Compound & Space group & Method & Remark & Result \\
\hline
CuScHfSe$_{4}$ & Imma & HSE06 with spin–orbit coupling & - & intrinsic conductivity normalised by the relaxation time τ at 300 K 0.00010 ×10¹⁸ per Ω m s; intrinsic conductivity normalised by the relaxation time τ at 600 K 0.029 ×10¹⁸ per Ω m s; intrinsic conductivity normalised by the relaxation time τ at 900 K 0.24 ×10¹⁸ per Ω m s \\
SrYCuSe3 & Cmcm & r²SCAN with spin–orbit coupling & - & relaxation-time-normalized electrical conductivity of the undoped crystal parallel to the a axis at 600 K 2e-05 ×10¹⁸ per Ω m s; relaxation-time-normalized electrical conductivity of the undoped crystal parallel to the a axis at 900 K 0.0029 ×10¹⁸ per Ω m s; σ$_{b}$/τ (undoped, 600 K) 7.7e-06 ×10¹⁸ per Ω m s; σ$_{b}$/τ (undoped, 900 K) 0.0011 ×10¹⁸ per Ω m s; intrinsic σ/τ along c at 600 K 9.5e-06 ×10¹⁸ per Ω m s; intrinsic σ/τ along c at 900 K 0.0013 ×10¹⁸ per Ω m s \\
wurtzite cadmium telluride & - & r²SCAN with spin–orbit coupling & The undoped crystal's own electrons and holes change the coefficient by 10 μV/K or more up to 10¹⁸ per cm³ at 900 K, and the second set's often at heavier doping and lower temperature too. Those values hang on the gap, and on giving electrons and holes the same relaxation time. r2SCAN usually makes a gap too narrow. HSE06 gives these bands a gap of 1.32 eV & intrinsic conductivity normalised by the relaxation time τ at 600 K 0.00017 ×10¹⁸ per Ω m s; intrinsic conductivity normalised by the relaxation time τ at 900 K 0.0084 ×10¹⁸ per Ω m s \\
KTlO$_{2}$ & R$\bar{3}$m & r²SCAN with spin–orbit coupling & The undoped crystal's own electrons and holes change the coefficient by 10 μV/K or more up to 10¹⁸ per cm³ at 900 K, and the second set's often at heavier doping and lower temperature too. Those values hang on the gap, and on giving electrons and holes the same relaxation time. r2SCAN usually makes a gap too narrow. HSE06 gives these bands a gap of 2.04 eV & relaxation-time-normalized electrical conductivity of the undoped crystal parallel to the a axis at 900 K 0.0072 ×10¹⁸ per Ω m s; intrinsic σ/τ along c at 900 K 0.0049 ×10¹⁸ per Ω m s \\
In$_{2}$GeS$_{4}$ & Pnma & r²SCAN with spin–orbit coupling & The undoped crystal's own electrons and holes change the coefficient by 10 μV/K or more up to 10¹⁸ per cm³ at 900 K, and the second set's often at heavier doping and lower temperature too. Those values hang on the gap, and on giving electrons and holes the same relaxation time. r2SCAN usually makes a gap too narrow. HSE06 gives these bands a gap of 1.30 eV & intrinsic conductivity normalised by the relaxation time τ at 600 K 0.00059 ×10¹⁸ per Ω m s; intrinsic conductivity normalised by the relaxation time τ at 900 K 0.020 ×10¹⁸ per Ω m s \\
InSiTe$_{3}$ & C2/m & r²SCAN with spin–orbit coupling & The undoped crystal's own electrons and holes change the coefficient by 10 μV/K or more up to 10¹⁸ per cm³ at 600 K and up to 10¹⁹ at 900 K, and the second set's often at heavier doping and lower temperature too. Those values, of which some even have their sign reversed, hang on the gap, and on giving electrons and holes the same relaxation time. r2SCAN usually makes a gap too narrow. HSE06 gives these bands a gap of 0.91 eV & intrinsic σ/τ along the most conductive axis at 600 K 0.016 ×10¹⁸ per Ω m s; intrinsic σ/τ along the most conductive axis at 900 K 0.25 ×10¹⁸ per Ω m s; second-largest principal value of intrinsic σ/τ at 600 K 0.012 ×10¹⁸ per Ω m s; second-largest principal value of intrinsic σ/τ at 900 K 0.18 ×10¹⁸ per Ω m s; σ$_{3}$/τ (undoped, 600 K) 0.0072 ×10¹⁸ per Ω m s; σ$_{3}$/τ (undoped, 900 K) 0.13 ×10¹⁸ per Ω m s \\
As2S3 & C2/m & r²SCAN with spin–orbit coupling & The undoped crystal's own electrons and holes change the coefficient by 10 μV/K or more up to 10¹⁹ per cm³ at 900 K, and the second set's often at heavier doping and lower temperature too. Those values hang on the gap, and on giving electrons and holes the same relaxation time. r2SCAN usually makes a gap too narrow & intrinsic conductivity normalised by the relaxation time τ at 600 K 0.0014 ×10¹⁸ per Ω m s; intrinsic conductivity normalised by the relaxation time τ at 900 K 0.056 ×10¹⁸ per Ω m s \\
TlNbOBr$_{4}$ & C2 & r²SCAN with spin–orbit coupling & - & intrinsic conductivity normalised by the relaxation time τ at 600 K 4.4e-05 ×10¹⁸ per Ω m s; intrinsic conductivity normalised by the relaxation time τ at 900 K 0.0041 ×10¹⁸ per Ω m s \\
Sr$_{2}$ScTaS$_{6}$ & P2$_{1}$/c & r²SCAN with spin–orbit coupling & The undoped crystal's own electrons and holes change the coefficient by 10 μV/K or more up to 10¹⁸ per cm³ at 900 K, and the second set's often at heavier doping and lower temperature too. Those values hang on the gap, and on giving electrons and holes the same relaxation time. r2SCAN usually makes a gap too narrow. HSE06 gives these bands a gap of 1.62 eV & intrinsic conductivity normalised by the relaxation time τ at 600 K 9.2e-05 ×10¹⁸ per Ω m s; intrinsic conductivity normalised by the relaxation time τ at 900 K 0.0085 ×10¹⁸ per Ω m s \\
ordered CdTe$_{0.8}$S$_{0.2}$ & R3m & r²SCAN with spin–orbit coupling & The undoped crystal's own electrons and holes change the coefficient by 10 μV/K or more up to 10¹⁸ per cm³ at 600 K and up to 10¹⁹ at 900 K, and the second set's often at heavier doping and lower temperature too. Those values hang on the gap, and on giving electrons and holes the same relaxation time. r2SCAN usually makes a gap too narrow. HSE06 gives these bands a gap of 0.84 eV & relaxation-time-normalized electrical conductivity of the undoped crystal parallel to the a axis at 300 K 7.5e-05 ×10¹⁸ per Ω m s; relaxation-time-normalized electrical conductivity of the undoped crystal parallel to the a axis at 600 K 0.021 ×10¹⁸ per Ω m s; relaxation-time-normalized electrical conductivity of the undoped crystal parallel to the a axis at 900 K 0.18 ×10¹⁸ per Ω m s; intrinsic σ/τ along c at 300 K 5.3e-05 ×10¹⁸ per Ω m s; intrinsic σ/τ along c at 600 K 0.016 ×10¹⁸ per Ω m s; intrinsic σ/τ along c at 900 K 0.13 ×10¹⁸ per Ω m s \\
zinc telluride & P6$_{3}$mc & r²SCAN with spin–orbit coupling & - & relaxation-time-normalized electrical conductivity of the undoped crystal parallel to the a axis at 900 K 0.00017 ×10¹⁸ per Ω m s \\
wurtzite GaSb & P63mc & HSE06 with spin–orbit coupling & - & relaxation-time-normalized electrical conductivity of the undoped crystal parallel to the a axis at 300 K 7.2e-05 ×10¹⁸ per Ω m s; relaxation-time-normalized electrical conductivity of the undoped crystal parallel to the a axis at 600 K 0.026 ×10¹⁸ per Ω m s; relaxation-time-normalized electrical conductivity of the undoped crystal parallel to the a axis at 900 K 0.25 ×10¹⁸ per Ω m s; intrinsic σ/τ along c at 300 K 1.1e-05 ×10¹⁸ per Ω m s; intrinsic σ/τ along c at 600 K 0.0062 ×10¹⁸ per Ω m s; intrinsic σ/τ along c at 900 K 0.098 ×10¹⁸ per Ω m s \\
Cu$_{2}$In$_{2}$SiS$_{6}$ & Cc & r²SCAN with spin–orbit coupling & The undoped crystal's own electrons and holes change the coefficient by 10 μV/K or more up to 10¹⁸ per cm³ at 600 K and up to 10¹⁹ at 900 K, and the second set's often at heavier doping and lower temperature too. Those values, of which some even have their sign reversed, hang on the gap, and on giving electrons and holes the same relaxation time. r2SCAN usually makes a gap too narrow. HSE06 gives these bands a gap of 1.69 eV & intrinsic conductivity normalised by the relaxation time τ at 600 K 0.0038 ×10¹⁸ per Ω m s; intrinsic conductivity normalised by the relaxation time τ at 900 K 0.088 ×10¹⁸ per Ω m s \\
NiPd$_{3}$S$_{4}$ & P4$_{2}$/m & r²SCAN with spin–orbit coupling & The undoped crystal's own electrons and holes change the coefficient by 10 μV/K or more up to 10¹⁸ per cm³ at 300 K, up to 10²⁰ at 600 K and up to 10²¹ at 900 K, and the second set's often at heavier doping and lower temperature too. Those values, of which some even have their sign reversed, hang on the gap, and on giving electrons and holes the same relaxation time. r2SCAN usually makes a gap too narrow. HSE06 gives these bands a gap of 1.06 eV & intrinsic conductivity normalised by the relaxation time τ at 300 K 0.013 ×10¹⁸ per Ω m s; intrinsic conductivity normalised by the relaxation time τ at 600 K 0.62 ×10¹⁸ per Ω m s; intrinsic conductivity normalised by the relaxation time τ at 900 K 2.8 ×10¹⁸ per Ω m s \\
Sr$_{2}$MgCrN$_{4}$ & Pmmn & r²SCAN with spin–orbit coupling & The undoped crystal's own electrons and holes change the coefficient by 10 μV/K or more up to 10¹⁸ per cm³ at 900 K, and the second set's often at heavier doping and lower temperature too. Those values hang on the gap, and on giving electrons and holes the same relaxation time. r2SCAN usually makes a gap too narrow. HSE06 gives these bands a gap of 1.97 eV & intrinsic conductivity normalised by the relaxation time τ at 600 K 7.8e-05 ×10¹⁸ per Ω m s; intrinsic conductivity normalised by the relaxation time τ at 900 K 0.0068 ×10¹⁸ per Ω m s \\
Ga4SnSb2Se & I-42m & r²SCAN with spin–orbit coupling & The undoped crystal's own electrons and holes change the coefficient by 10 μV/K or more up to 10¹⁹ per cm³ at 600 K and up to 10¹⁹ at 900 K, and the second set's often at heavier doping and lower temperature too. Those values, of which some even have their sign reversed, hang on the gap, and on giving electrons and holes the same relaxation time. r2SCAN usually makes a gap too narrow. HSE06 gives these bands a gap of 0.59 eV & relaxation-time-normalized electrical conductivity of the undoped crystal parallel to the a axis at 300 K 0.0073 ×10¹⁸ per Ω m s; relaxation-time-normalized electrical conductivity of the undoped crystal parallel to the a axis at 600 K 0.22 ×10¹⁸ per Ω m s; relaxation-time-normalized electrical conductivity of the undoped crystal parallel to the a axis at 900 K 1.0 ×10¹⁸ per Ω m s; intrinsic σ/τ along c at 300 K 0.0090 ×10¹⁸ per Ω m s; intrinsic σ/τ along c at 600 K 0.25 ×10¹⁸ per Ω m s; intrinsic σ/τ along c at 900 K 1.1 ×10¹⁸ per Ω m s \\